Simulation summary

Ir2Si (Pnma)
functional: r2SCAN
superconducting transition temperature for μ* = 0.10: 1.5 K
superconducting transition temperature for μ* = 0.16: 0.38 K

NiAs-type CuSn (P63/mmc)
functional: PBEsol+SOC
superconducting transition temperature for μ* = 0.10: 0.11 K
superconducting transition temperature for μ* = 0.16: 0.00 K

Zr6AuIn (Pm-3)
functional: PBEsol+SOC
superconducting transition temperature for μ* = 0.10: 0.73 K
superconducting transition temperature for μ* = 0.16: 0.10 K

Ti3W (Cmcm)
functional: PBEsol+SOC
superconducting transition temperature for μ* = 0.10: 20 K
superconducting transition temperature for μ* = 0.16: 15 K

CoPtO2 (R-3m)
functional: PBEsol+SOC
superconducting transition temperature for μ* = 0.10: 0.00 K
superconducting transition temperature for μ* = 0.16: 0.00 K

Sc3ZnO (Pm-3m)
functional: r2SCAN
superconducting transition temperature for μ* = 0.10: 0.00 K
superconducting transition temperature for μ* = 0.16: 0.00 K

PtSi (Cmcm)
functional: PBEsol+SOC
superconducting transition temperature for μ* = 0.10: 0.00 K
superconducting transition temperature for μ* = 0.16: 0.00 K

Pd8In2Se (P4/mmm)
functional: r2SCAN
superconducting transition temperature for μ* = 0.10: 0.00 K
superconducting transition temperature for μ* = 0.16: 0.00 K

fluorite-type AuIn2
functional: r2SCAN
superconducting transition temperature for μ* = 0.10: 0.38 K
superconducting transition temperature for μ* = 0.16: 0.00 K

BaPdIn6 (P4/mmm)
functional: r2SCAN
superconducting transition temperature for μ* = 0.10: 0.26 K
superconducting transition temperature for μ* = 0.16: 0.00 K

YCoGe2 (Cmcm)
functional: r2SCAN
superconducting transition temperature for μ* = 0.10: 0.69 K
superconducting transition temperature for μ* = 0.16: 0.00 K

Sc4GeSe3 (I4/mmm)
functional: r2SCAN
superconducting transition temperature for μ* = 0.10: 0.11 K
superconducting transition temperature for μ* = 0.16: 0.00 K